DFT results

When monoclinic Sr2Hf3O8 (space group C2/m) is calculated with MACE-MPA-0 (machine-learned potential), the wavenumber of the lowest-lying optical phonon at the Brillouin zone centre (negative if imaginary) is 80.62 cm^-1.
When orthorhombic BiPTe (space group Pnma) is calculated with GGA-PBEsol, the wavenumber of the lowest-lying optical phonon at the Brillouin zone centre (negative if imaginary) is 19.83 cm^-1.
We ran r2SCAN meta-GGA on BaAuIn3 (space group I4mm) (-2% biaxial strain in the (110) plane) and found that its wavenumber of the lowest-lying optical phonon at the Brillouin zone centre (negative if imaginary) is 43.84 cm^-1.
When cubic Nb2MoNi (space group Fm-3m) is calculated with PET-OMat-S (machine-learned potential), the wavenumber of the lowest-lying optical phonon at the Brillouin zone centre (negative if imaginary) is 155.4 cm^-1.
When tetragonal Pb2ZnSeTe2 (space group I4/mmm) is calculated with GGA-PBEsol, the wavenumber of the lowest-lying optical phonon at the Brillouin zone centre (negative if imaginary) is -118.1 cm^-1.
We ran r2SCAN meta-GGA on trigonal BaSrAl2Ga2O8 (space group P-3) (-0.5% biaxial strain in the (0001) plane) and found that its wavenumber of the lowest-lying optical phonon at the Brillouin zone centre (negative if imaginary) is 79.43 cm^-1, its average electronic part of the relative permittivity is 3.070, its static refractive index n(0) averaged over directions is 1.752 and its extraordinary minus ordinary refractive index is -0.042.
When cubic Rb2CaMgF6 (space group Fm-3m) (at 4.5 GPa) is calculated with r2SCAN meta-GGA, the wavenumber of the lowest-lying optical phonon at the Brillouin zone centre (negative if imaginary) is 86.19 cm^-1.
When cadmium silicon phosphide chalcopyrite (+1% uniaxial strain along [100]) is calculated with PET-OMAD-S (machine-learned potential), the wavenumber of the lowest-lying optical phonon at the Brillouin zone centre (negative if imaginary) is 62.80 cm^-1.
We ran r2SCAN meta-GGA on Cs2TeN2 (space group R-3m) and found that its wavenumber of the lowest-lying optical phonon at the Brillouin zone centre (negative if imaginary) is 53.85 cm^-1.
When trigonal CsZnBiBr6 (space group P312) is calculated with DFT-LDA, the wavenumber of the lowest-lying optical phonon at the Brillouin zone centre (negative if imaginary) is 18.24 cm^-1, the average electronic part of the relative permittivity is 3.838, the static refractive index n(0) averaged over directions is 1.959 and the extraordinary minus ordinary refractive index is -0.271.
When chalcopyrite cadmium silicon arsenide (space group I-42d) (+2% biaxial strain in the (100) plane) is calculated with HISS, the wavenumber of the lowest-lying optical phonon at the Brillouin zone centre (negative if imaginary) is 59.83 cm^-1.
When rhombohedral Ni4Au (space group R-3m) (at 8 GPa) is calculated with EAM (force field), the wavenumber of the lowest-lying optical phonon at the Brillouin zone centre (negative if imaginary) is 53.61 cm^-1.
When orthorhombic InGa2AlAs4 (space group Amm2) is calculated with GGA-PBEsol, the wavenumber of the lowest-lying optical phonon at the Brillouin zone centre (negative if imaginary) is 44.70 cm^-1, the direction-averaged lattice contribution to the thermal conductivity at 300 K is 18.61 W m-1 K-1 and the κ_l,avg (300 K, no isotope scattering) is 18.74 W m-1 K-1.
When C3S2 (space group Cmce) (at 1 GPa) is calculated with PET-OMAD-S+D3(BJ) (machine-learned potential) (remark: doubtful: it relaxed to a cell whose proportions differ from the given one's by over 8%), the wavenumber of the lowest-lying optical phonon at the Brillouin zone centre (negative if imaginary) is 45.46 cm^-1.
We ran GGA-PBEsol on monoclinic Cd3ZnSe3Te (space group Pm) (-2.4% biaxial strain in the (010) plane, other dimensions held) and found that its wavenumber of the lowest-lying optical phonon at the Brillouin zone centre (negative if imaginary) is 27.81 cm^-1.
When orthorhombic CuGe2Bi3 (space group Imm2) is calculated with GGA-PBEsol (remark: metallic, and in good metals electrons carry most of the heat; the lattice part leaves out scattering by electrons, so may be too high), the wavenumber of the lowest-lying optical phonon at the Brillouin zone centre (negative if imaginary) is 33.91 cm^-1, the direction-averaged lattice contribution to the thermal conductivity at 300 K is 4.596 W m-1 K-1 and the κ_l,avg (300 K, no isotope scattering) is 4.626 W m-1 K-1.
We ran GGA-PBEsol on orthorhombic ZnSnP14 (space group Pnma) and found that its wavenumber of the lowest-lying optical phonon at the Brillouin zone centre (negative if imaginary) is 31.07 cm^-1.
As measured, AgAlSe2 (chalcopyrite, I-42d) at ambient pressure has a refractive index of 2.47. When chalcopyrite silver aluminum selenide (space group I-42d) (at 2 GPa) is calculated with r2SCAN meta-GGA, the wavenumber of the lowest-lying optical phonon at the Brillouin zone centre (negative if imaginary) is 19.84 cm^-1, the average electronic part of the relative permittivity is 6.134 and the static refractive index n(0) averaged over directions is 2.477.
We ran r2SCAN meta-GGA on orthorhombic Mo3NP (space group Cmcm) and found that its wavenumber of the lowest-lying optical phonon at the Brillouin zone centre (negative if imaginary) is -106.3 cm^-1.
When trigonal Co2AlSi2 (space group P-3m1) (-0.75% biaxial strain in the (10-10) plane) is calculated with PET-OMat-S (machine-learned potential), the wavenumber of the lowest-lying optical phonon at the Brillouin zone centre (negative if imaginary) is 199.1 cm^-1.
When rhombohedral CdZn2In2O6 (space group R3m) (-3% biaxial strain in the (11-20) plane) is calculated with SevenNet-0 (machine-learned potential), the wavenumber of the lowest-lying optical phonon at the Brillouin zone centre (negative if imaginary) is 40.39 cm^-1.
When cubic VIr2Ga (space group Fm-3m) is calculated with PET-OMat-S (machine-learned potential), the wavenumber of the lowest-lying optical phonon at the Brillouin zone centre (negative if imaginary) is 44.17 cm^-1.
We ran MACE-MPA-0 (machine-learned potential) on monoclinic Y6AsSb5 (space group C2/m) and found that its wavenumber of the lowest-lying optical phonon at the Brillouin zone centre (negative if imaginary) is 68.50 cm^-1.
We ran GGA-PBEsol on cubic CuZnGe (space group F-43m) (on the lattice of AuZnGe) and found that its wavenumber of the lowest-lying optical phonon at the Brillouin zone centre (negative if imaginary) is 90.17 cm^-1, its λ_ep is 0.783 and its electronic mean free path ℓ at 300 K is 6.336 nm.
When orthorhombic Sc3InN4 (space group Pmmm) is calculated with r2SCAN meta-GGA, the wavenumber of the lowest-lying optical phonon at the Brillouin zone centre (negative if imaginary) is 129.9 cm^-1.
When tetragonal CaPd2PSi (space group I4mm) is calculated with GGA-PBEsol, the wavenumber of the lowest-lying optical phonon at the Brillouin zone centre (negative if imaginary) is 97.25 cm^-1, the phonon-limited in-plane resistivity ρ_ab at 300 K is 35.69 micro-ohm cm, the phonon-limited electrical resistivity ρ_c at 300 K is 15.32 micro-ohm cm, the λ_ep is 0.431 and the electronic mean free path ℓ at 300 K is 6.898 nm.
As measured, MgSiO3 (enstatite, Pbca) has a thermal conductivity of 4.5 W/(m K) (298 K, average of literature measurements, mostly 20-35 C). We ran r2SCAN meta-GGA on monoclinic magnesium metasilicate (space group C2/m) and found that its wavenumber of the lowest-lying optical phonon at the Brillouin zone centre (negative if imaginary) is 157.3 cm^-1, its direction-averaged lattice contribution to the thermal conductivity at 300 K is 30.41 W m-1 K-1 and its κ_l,avg (300 K, no isotope scattering) is 31.12 W m-1 K-1.
When tetragonal KRbCa2AsSb (space group P4mm) is calculated with r2SCAN meta-GGA, the wavenumber of the lowest-lying optical phonon at the Brillouin zone centre (negative if imaginary) is 44.49 cm^-1, the average electronic part of the relative permittivity is 5.357 and the static refractive index n(0) averaged over directions is 2.315.
When monoclinic NbRh (space group P2/m) (at 6 GPa) is calculated with PET-OMat-S (machine-learned potential), the wavenumber of the lowest-lying optical phonon at the Brillouin zone centre (negative if imaginary) is 88.56 cm^-1.
When trigonal MgPd3Cu2 (space group P-3m1) is calculated with HSE06 hybrid DFT, the wavenumber of the lowest-lying optical phonon at the Brillouin zone centre (negative if imaginary) is 96.53 cm^-1.
We ran HSE06 hybrid DFT on tetragonal Ta5Pt2 (space group I4/mmm) and found that its wavenumber of the lowest-lying optical phonon at the Brillouin zone centre (negative if imaginary) is 68.29 cm^-1.
We ran GGA-PBEsol on tetragonal CaLa2Cd3 (space group P4/mmm) and found that its wavenumber of the lowest-lying optical phonon at the Brillouin zone centre (negative if imaginary) is 58.14 cm^-1.